At the SevenNet-l3i5 (machine-learned potential) level, LaSiGeTaO8 in I-4m2 shows a volume of the conventional unit cell (Z = 2) of 302.7 Å³.
At the r2SCAN meta-GGA level, hexagonal Li3Sb in P63/mmc shows a unit cell volume (8 atoms) of 157.2 Å³.
At the r2SCAN meta-GGA level, Cs3Ta2Te6 in Amm2, No. 38 shows a unit cell volume (Z = 2) of 971.1 Å³.
According to PET-OMat-S (machine-learned potential), Cu2InBSe4 in Aem2 has a unit cell volume (32 atoms) of 678.1 Å³.
According to vdW-DF-cx, Ag2CdSiSe2S2 in C2, No. 5 has a volume of the conventional unit cell (Z = 2) of 373.0 Å³ and a volume per atom of 23.31 Å³.
According to PET-OMat-S+D3(BJ) (machine-learned potential), KCoO2 in Cmme, No. 67 has a unit-cell volume of 230.9 Å³ and a number of formula units Z of 4.
According to r2SCAN meta-GGA, Au2In2SnSb in P-4m2 has a volume of the unit cell of 149.3 Å³ and a number of formula units Z of 1.
At the r2SCAN+rVV10 level, KNbMoO6 in P4bm, No. 100 shows a conventional cell volume of 490.0 Å³ and a number of formula units Z of 4.
According to MEAM (force field), CrFe3 in R-3m, No. 166 has a unit-cell volume (hexagonal axes) of 141.5 Å³ and a number of formula units Z of 3.
At the DFT (PBE) level, Li in Fm-3m, No. 225 shows a volume of the conventional unit cell of 81.17 Å³ and a number of atoms in the cell of 4.
At the PET-OMat-S (machine-learned potential) level, ScInTiZnN in Pmmm shows a cell volume (Z = 1) of 83.70 Å³ and a volume per atom of 16.74 Å³.
According to PBE+U, MgFe10ZnO16 in Cm, No. 8 has a cell volume V of 628.9 Å³ and a number of formula units Z of 2.
At the HSE06 hybrid DFT level, Ca2IrRhAl in Imm2, No. 44 shows a unit cell volume (Z = 2) of 204.2 Å³.
According to PET-MAD-S 1.6 (machine-learned potential), Pt2Pd2GeSi3 in Pm, No. 6 has a unit cell volume (8 atoms) of 122.2 Å³.
At the PBEsol+U level, Gd3FeIn in Pm-3m (remark: doubtful) shows a cell volume of 131.0 Å³, a number of atoms in the cell of 5 and a volume per atom of 26.20 Å³.
At the r2SCAN meta-GGA level, LiMgAs in P4/nmm shows a unit cell volume (6 atoms) of 122.2 Å³.
According to HSEsol, BaCu2Ni in R3m has a volume of the conventional unit cell (hexagonal axes) of 241.5 Å³, a number of atoms in the cell of 12 and a volume per atom of 20.13 Å³.
According to MACE-MPA-0 (machine-learned potential), CaZnSSe in P63mc, No. 186 has a unit cell volume (Z = 2) of 221.7 Å³.
At the r2SCAN+SOC level, Hf3Zr6N in Cmc21 shows a unit cell volume (Z = 4) of 846.1 Å³.
According to HSE06 hybrid DFT, NaBiSTe in R3m, No. 160 has a conventional cell volume (hexagonal axes) of 338.2 Å³ and a number of atoms in the cell of 12.
At the r2SCAN meta-GGA level, Li2SnGe2O7 in C2/c, No. 15 shows a conventional cell volume (Z = 4) of 536.2 Å³.
At the r2SCAN meta-GGA level, Cd5S2SeTe2 in Cm, No. 8 shows a conventional cell volume of 594.9 Å³ and a number of formula units Z of 2.
According to MACE-MPA-0 (machine-learned potential), MoIrCoNi in Pmmm, No. 47 has a cell volume V of 51.59 Å³, a number of formula units Z of 1 and a volume per atom of 12.90 Å³.
At the PET-OMAD-S+D3(BJ) (machine-learned potential) level, ScIn2Y3Al6N12 in P31m, No. 157 shows a volume of the unit cell (Z = 1) of 314.7 Å³.